1. CdMg5Te6 in C2: MACE-MPA-0 (machine-learned potential) volume of the unit cell (Z = 2) 663.6 Å³, volume per atom 27.65 Å³
2. CsCl-type rubidium bromide: rSCAN cell volume 69.91 Å³, number of formula units Z 1, volume per atom 34.95 Å³
3. TiTaHfAl9 in Fmm2: revTPSS unit-cell volume 768.9 Å³, number of atoms in the cell 48
4. benitoite-type KZnP3O9: DFT (r2SCAN) unit cell volume 373.8 Å³, number of formula units Z 2
5. In2PbZnCl6 in R-3: DFT (PBEsol) unit cell volume (hexagonal axes) 819.5 Å³, number of atoms in the cell 30, volume per atom 27.32 Å³
6. 3R-WS2 in R3m: PET-OMat-S+D3(BJ) (machine-learned potential) cell volume (hexagonal axes, 9 atoms) 158.6 Å³
7. AgZn2Al in Pmmn: DFT (PBEsol) unit-cell volume (8 atoms) 121.2 Å³, volume per atom 15.15 Å³
8. Cs8(SH)4(SeH)3F in Pm: r2SCAN+rVV10 volume of the unit cell 628.6 Å³, number of atoms in the cell 23, volume per atom 27.33 Å³
9. Na2HPO4 (disodium phosphate) in P21: DFT (r2SCAN) unit cell volume 180.5 Å³, number of atoms in the cell 16
10. YCuSTe in R-3m: r2SCAN+rVV10 cell volume V (hexagonal axes, 24 atoms) 582.5 Å³, volume per atom 24.27 Å³
11. LiIrGe in P4/nmm: DFT (r2SCAN) conventional cell volume 100.5 Å³, number of atoms in the cell 6
12. Nb3W3Co6Ag in Cm: DFT (PBEsol) unit cell volume 346.8 Å³, number of atoms in the cell 26
13. VPd2Au5 in Pbam: DFT (r2SCAN) conventional cell volume (16 atoms) 264.5 Å³, volume per atom 16.53 Å³
14. Cu2CdGeSTe3 in Cm: DFT (r2SCAN) cell volume V 419.4 Å³, number of formula units Z 2, volume per atom 26.21 Å³
15. VOSe in C2/m: r2SCAN+rVV10 unit cell volume 2318 Å³, number of atoms in the cell 144
16. MgHgSi2Sb4 in I-4: DFT (PBEsol) cell volume V 478.9 Å³, number of formula units Z 2